Simulation summary

When TiVSb (space group Pmmn) is calculated with r2SCAN, the energy above the convex hull is 20 meV/atom, the E_coh is 4.38 eV per atom, the density of states at the Fermi level is 0.41 per eV per atom, the Sommerfeld constant without mass enhancement is 2.91 mJ/(mol K²), the density is 6.82 g/cm³ and the heat of formation with spin-orbit effects included is -0.415 eV per atom.
When TiVRuAl (space group F-43m) is calculated with r2SCAN, the energy above the convex hull is 46 meV/atom, the E_coh is 5.37 eV per atom, the density of states at the Fermi level is 0.77 per eV per atom, the Sommerfeld constant without mass enhancement is 7.20 mJ/(mol K²) and the density is 6.50 g/cm³.